Computed values

Crystal	Symmetry	Case	Theory	Remark	Result
Ni$_7$Ge	Fm-3m	ε$_{biax}$ = +3.6% in the (001) plane	HSE06	-	net magnetic moment 0.70 μB/atom
Y$_6$Mg$_5$Ge	Cmmm	-	r2SCAN	-	interband ε2 (0.5 eV) 39; interband ε2 (0.75 eV) 24; interband ε2 (1 eV) 25; interband ε2 (1.25 eV) 25; interband ε2 (1.5 eV) 25; interband ε2 (2 eV) 17
FeIr$_2$Cu	R-3m	-	r2SCAN	-	net magnetic moment 0.00 μB/atom
Au$_2$AlGaSe$_4$	I222	-	PET-MAD-S 1.6+D3(BJ) (machine-learned potential)	-	lowest optical phonon at the zone centre (negative if imaginary) 50.49 cm⁻¹
Ba$_2$CuHgO$_4$	P4/mmm	300 K	r2SCAN	-	cubic forces at classical thermal displacements percent of harmonic 23; four phonon percent of heat carrying phonons scattering 10; tunnelling percent of conductivity 4
Cs$_2$NbO$_4$H	Cmc2$_1$	-	r2SCAN shifted to the HSE06 gap	-	refractive index at long wavelengths 1.64; electronic permittivity 2.70; refractive index at 589 nm 1.66; birefringence at long wavelengths 0.022; birefringence at 589 nm 0.023; Abbe number 41
MgAs2	I4122	Si on As's site	r2SCAN with HSE06 band edges	-	emission width at 300 K (electron capture at charge 0) 0.30 eV
Co$_2$Pd$_2$Ni	I4mm	-	HSEsol	-	net magnetic moment 1.09 μB/atom
Th$_2$ZnGa$_3$	Fmmm	-	PBEsol	-	net magnetic moment 0.00 μB/atom
La3Ni2Cu9	Immm	-	r2SCAN	-	electrons per atom (filled shells, Cu 3d) 9.7; band centre from the Fermi level (filled shells, Cu 3d) -3.12 eV
MgHgC$_4$N$_4$S$_4$	I-4	-	r2SCAN	without LO-TO splitting	highest zone-center phonon frequency 2202 cm-1
TiSnO$_4$	Cmmm	-	r2SCAN	-	formation energy -2.57 eV/atom
a-Al$_{0.6}$Ba$_{0.4}$O$_{1.3}$ in contact with Si	-	-	dielectric-dependent PBE0	a learned potential made the glass; this method failed its lab check	theoretical insulator gap 6.029 eV
In$_3$GaN$_2$As$_2$	Cm	ε$_{biax}$ = +1% in the (010) plane	PET-MAD-S 1.6+D3(BJ) (machine-learned potential)	-	lowest optical phonon at the zone centre (negative if imaginary) 55.07 cm⁻¹
ScGe$_2$SbSe$_2$S$_3$	Cm	-	HSE06	-	theoretical band gap 1.24 eV
BaTaSe$_3$	P6$_3$/mmc	n-type carriers	r2SCAN+SOC	The undoped crystal's own electrons and holes change the coefficient by 10 μV/K or more up to 10²¹ per cm³ at 300 K, up to 10²¹ at 600 K and up to 10²¹ at 900 K, and the second set's often at heavier doping and lower temperature too. Those values, of which some even have their sign reversed, hang on the overlap, and on giving electrons and holes the same relaxation time. r2SCAN can close a real gap	Seebeck coefficient at 900 K (doping 1e+18 per cm³) 3 μV/K; Seebeck coefficient at 900 K (doping 1e+19 per cm³) 3 μV/K; Seebeck coefficient at 900 K (doping 1e+20 per cm³) 4 μV/K; Seebeck coefficient at 900 K (doping 1e+21 per cm³) 8 μV/K
LaFe$_2$Ga$_2$C	P4/mmm	-	r2SCAN	-	nearest neighbours (Fe–C) 2.01 Å; nearest neighbours (Fe–Ga) 2.50 Å; nearest neighbours (La–C) 2.82 Å
Zn3InAlSe6	R3	-	r2SCAN and r2SCAN+rVV10	-	refractive indices for light polarised (across c) 2.489; refractive indices for light polarised (along c) 2.521
InSb4Te7	P-3m1	-	r2SCAN+rVV10	-	ratio of the second-greatest to the greatest of the three principal plasma energies 1; share of sunlight that a flat surface absorbs 35 %; transmittance of daylight through a film 10 nm thick 9 %; plasmonic quality −ε1/ε2 at 633 nm 0.00; reflectance at 633 nm 65 %; contrast of the reflectance between polarisations at 633 nm 3 points
CaBiSbO$_6$	P-31c	-	r2SCAN	-	shear modulus 50.0 GPa; Young's modulus 128 GPa; Poisson ratio 0.29; density 6.13 g/cm³; hydrostatic bulk modulus 87.8 GPa; universal anisotropy index 0.72
Ge–Sb–Se glass (25 at.% Ge, 21 at.% Sb and 54 at.% Se)	-	-	r2SCAN+rVV10	a learned potential made the glass	density 4.948 g/cm³; Young's modulus 22.639 GPa; mean coordination 2.777; mean bond length 2.542 Å; formation energy -0.148 eV/atom
MgNiAs	P4/nmm	-	r2SCAN	-	formation energy -0.52 eV/atom
CaAuAl$_6$	P4/mmm	-	HSE06	-	lowest optical phonon at the zone centre (negative if imaginary) 91.50 cm⁻¹
Li$_2$Pd	P6/mmm	-	r2SCAN	-	absorption of a small sphere in water (400 to 700 nm) 20 μm²/μm³; absorption of a small sphere in water (700 to 1350 nm) 6.1 μm²/μm³